Calculated properties

Formula; Space group; System; Functional; Remark; Result; observed
Zr5RuFe4; P4/mmm; (101) surface, 9.3 Å film; PBEsol; -; "density of states N(E) averaged over approximately E_F ± 0.2 eV 0.961 states/eV per atom; spin polarization near the Fermi level -3.37 %; maximum local spin moment 2.518 μ_B"; -
Ge3SiTi2(130) slab; C2221; terminated by Ge3SiTi2 over Ge3SiTi2; r2SCAN; -; electron work function 4.21 eV; -
HfPtSn; F-43m; -; r2SCAN; -; "modulus of rigidity 73.5 GPa; elastic modulus (E) 190 GPa; Poisson's ratio 0.29; ρ 12.8 g/cm3; B 153 GPa; elastic anisotropy index Aᵁ 0.11"; -
LaO2PrTe; I4mm; -; r2SCAN shifted to the HSE06 gap; -; "long-wavelength refractive index 2.46; electronic part of the relative permittivity (ε_el) 6.06; optical constant n at 589 nm 2.63; optical birefringence (λ → ∞) 0.162; birefringence at 589 nm 0.236; Abbe value 10"; -
monoclinic Nb2Se3(10-1) on orthorhombic MgTi2O5(110); -; -; r2SCAN+rVV10; this method failed a lab check: work of separation; work of separation W_sep 0.52 J/m2; -
Be2O7Rb2Si2; Pnn2; -; r2SCAN; signs depend on the cell's orientation; "ionic contribution to the Pockels coefficient r13 0.88 pm/V; ionic contribution to the Pockels coefficient r33 -0.41 pm/V; ionic contribution to the Pockels coefficient r51 0.36 pm/V; ionic contribution to the Pockels coefficient r23 -0.17 pm/V; ionic contribution to the Pockels coefficient r42 -0.14 pm/V"; -
Rb2BeSiO4; Fddd; -; r2SCAN; -; "mean Bader charge on rubidium atoms 0.88 e; mean Bader charge on beryllium atoms 1.75 e; mean Bader charge on silicon atoms 3.28 e; mean Bader charge on oxygen atoms -1.70 e"; -
BaMgSn3; I4mm; -; r2SCAN; -; N(E_F) 0.38 per eV per atom; -
CuRu4Ni3; P2/m; -; MACE-MPA-0 (machine-learned potential); without LO-TO splitting; highest phonon wavenumber at q = 0 (without LO–TO splitting) 229 cm-1; -
Cu4MnSe4; I-42m; -; r2SCAN; -; "local magnetic moment on Mn 3.75 μ_B; local magnetic moment on Se -0.07 μ_B"; -
FeN; P63mc; -; r2SCAN; -; net magnetization 0.00 μB per atom; -
CdBeS2; I-42d; at 600 K; r2SCAN; -; "100 × F_cubic/F_harmonic at classical thermal displacements 27; percent 4-phonon contribution to τ⁻¹ of heat-carrying phonons 15; wave-like tunneling share of κ_L in percent 5"; -
zinc-blende MnS; -; -; HSE06; -; spin moment of manganese 4.30 μ_B; ordered moment 5 μB (β, for Mn, 4.7 K)
Br3CsRbTl; P21/m; -; r2SCAN+rVV10 shifted to the HSE06 gap; -; "optical absorption edge at 1 μm⁻¹ (direct transitions only) 4.19 eV; calculated absorption onset energy minus bandgap 0.11 eV; optical absorption edge at 10 μm⁻¹ (direct transitions only) 4.89 eV; direct absorption coefficient at 589 nm 0.00 per μm; ideal solar cell efficiency for a 0.5 μm thick absorber with direct absorption only 0.0 %"; -
SrPtCuSb2; P4/nmm; -; r2SCAN; -; formation energy from the elements -0.70 eV/atom; -
Cl6CsScTl2; R-3; -; r2SCAN+rVV10; -; "conduction-band density-of-states effective mass 6.5 m0; effective DOS N_c (T = 300 K) 4.2e+20 cm⁻³; CB1–CB2 separation 0.00 eV; hole effective mass 2.6 m0; effective hole mass for density of states calculations 2.6 m0; VB effective density of states at 300 K 1.1e+20 cm⁻³"; -